Computed values

| Compound | Space group | Case | Functional | Remark | Result |
|---|---|---|---|---|---|
| Sr₃(BO₃)P | P6₃/mmc | positive charge carriers (holes) | HSE06 + spin-orbit coupling | - | peak thermoelectric power factor per relaxation time at 300 K 30 ×10¹⁰ W/(m K² s); peak thermoelectric power factor per relaxation time at 600 K 44 ×10¹⁰ W/(m K² s) |
| ThH₂Se | Pmmn | - | DFT (r2SCAN) | - | conduction-band effective mass 0.68 m₀ |
| C₂₄H₂₈Co₂ | P1̄ | - | r2SCAN+rVV10 shifted to the HSE06 gap | - | zero-frequency electronic refractive index 1.88; clamped-ion dielectric permittivity ε(∞) 3.52; optical constant n at 589 nm 1.99; long-wavelength birefringence 0.367; Δn at 589 nm 0.569; absorption threshold for vertical transitions at α = 1 μm⁻¹ 2.65 eV |
| CrRuRh₆ | P4/mmm | - | DFT (r2SCAN) | - | avg. Bader vol. (Cr) 9.7 Å3; avg. Bader vol. (Ru) 13.4 Å3; avg. Bader vol. (Rh) 14.3 Å3 |
| CuMg₂AlSe₄ | I4̄2m | - | DFT (r2SCAN) | - | energy above the convex hull 18 meV/atom; energy of cohesion 3.72 eV atom⁻¹; volumetric mass density 3.95 g/cc |
| TaV₂AuN | P4/mmm | - | r2SCAN + spin-orbit coupling | - | magnetocrystalline anisotropy K 2.17 MJ/m³; magnetic anisotropy energy (MAE) 0.46 meV per magnetic atom |
| La₂Ir₂Zn₃ | C2/m | - | DFT (r2SCAN) | - | compression modulus 98 GPa |
| C30H8F10N4 | P-1 | - | r2SCAN+rVV10 shifted to the HSE06 gap | - | zero-frequency electronic refractive index 2.11; clamped-ion dielectric permittivity ε(∞) 4.44; optical constant n at 589 nm 2.68; long-wavelength birefringence 0.737; Δn at 589 nm 1.845; absorption threshold for vertical transitions at α = 1 μm⁻¹ 1.81 eV |
| SrMnOS | Pnma | - | r2SCAN shifted to the HSE06 gap | - | absorption threshold for vertical transitions at α = 1 μm⁻¹ 3.86 eV; theoretical absorption edge offset above Eg 0.24 eV; absorption threshold for vertical transitions at α = 10 μm⁻¹ 4.09 eV; absorption coefficient at 589 nm from direct transitions 0.00 per μm; ideal solar cell efficiency for a 0.5 μm thick absorber with direct absorption only 0.3 % |
| MgNiSi | I4/mmm | neutral Si on the Mg site, 30 atoms per supercell | DFT (r2SCAN) | - | electronic density of states near the Fermi level (within about 0.4 eV) 0.440 states/eV per atom |
| VFeCoZn | F4̄3m | - | DFT (r2SCAN) | - | imaginary dielectric function ε2 (interband only) at 0.5 eV 84; imaginary dielectric function ε2 (interband only) at 0.75 eV 38; imaginary dielectric function ε2 (interband only) at 1 eV 38; imaginary dielectric function ε2 (interband only) at 1.25 eV 34; imaginary dielectric function ε2 (interband only) at 1.5 eV 31; imaginary dielectric function ε2 (interband only) at 2 eV 27 |
| Ni₂BiS | Pmma | 2D form, 2 monolayers | PBEsol+DMFT | - | largest long-lived d-shell local moment in the paramagnetic state 0.069 μ_B; maximum short-time (τ = 0) d-shell moment 0.994 μ_B; quasiparticle mass enhancement 1.234 |
| Sc₄SnC₂Bi | P6̄m2 | - | DFT (r2SCAN) | - | heat of formation -0.78 eV atom⁻¹ |
| Sc₃RuSi₃ | C2/m | ruthenium-99 Mössbauer spectra | DFT (r2SCAN) | - | Ru isomer shift relative to Ru metal -0.19 mm/s; e²qQ for Ru -0.25 mm/s; Vzz(Ru) -3.17 ×10²¹ V/m²; η of the EFG at Ru 0.69 |
| Ta₅Cr | C2/m | - | DFT (r2SCAN) | - | Vzz(Cr) -0.90 ×10²¹ V/m²; η of the EFG at Cr 0.80; magnitude of the Cr quadrupole coupling constant 3.28 MHz; Cr NQR frequency ν_NQR (highest line) 1.81 MHz |
| Ba₂PtPdGa₆ | R3̄m | Hg-for-Ga substitution, sublattice concentration 1/18 | hybrid DFT (HSE06) | - | electronic density of states near the Fermi level (within about 0.4 eV) 0.239 states/eV per atom |
| CrV2C | Cmcm | - | AM05 | - | electronic density of states near the Fermi level (within about 0.4 eV) 0.694 states/eV per atom |
| ZnSnSb₀.₅As₁.₅ | I4̄2d | randomly mixed alloy | hybrid DFT (HSE06) | - | theoretical band gap in the presence of spin-orbit coupling 0.44 eV; theoretical bandgap bowing coefficient b 0.79 eV |
| RuSn₂(1 0 1) surface | I4/mcm | Sn-terminated, with Ru beneath | DFT (r2SCAN) | - | work function φ 4.50 eV |
| a-B₂O₃–Al₂O₃ (65 mol% B₂O₃, 35 mol% Al₂O₃) | - | - | r2SCAN+rVV10 | a learned potential made the glass | specific mass 2.22 g/cc |
| CaPtAs | P6̄m2 | - | DFT (r2SCAN) | - | V/N 21.3 Å3/atom |
| Cu2MgSnSe4 | I-4 | (110) surface, ending in Se over CuMg, from the bulk band edges | DFT (r2SCAN) | - | surface ionization potential 5.47 eV |
| Ba₂TaMnO₆ | Fm3̄m | - | DFT (r2SCAN) | not the ground state | lowest zone-center optical phonon frequency (negative if imaginary) 127.4 cm^-1 |
| RhAuSn₄(0 0 1) surface | P4/mmm | - | DFT (r2SCAN) | - | surface energy γ 0.57 J m⁻² |